Calculated properties

Compound & Symmetry & Theory & Remark & Result \\
\hline
HgNb$_2$O$_6$ & Pbcn & r2SCAN+rVV10 & - & total spin moment 0.00 μB/formula unit \\
Mn$_5$Si$_2$ & P4$_1$2$_1$2 & r2SCAN & the magnetic order is undecided & magnetic moment 0.99 μB per formula unit \\
ilmenite-type SnMnO3 & R-3 & SCAN & not the ground state & total magnetic moment 5.0 μB per formula unit \\
Cs$_2$F$_2$O$_{11}$Sr$_3$Ti$_4$ & Fmm2 & r2SCAN+rVV10 & - & total magnetic moment 0.00 μB per formula unit \\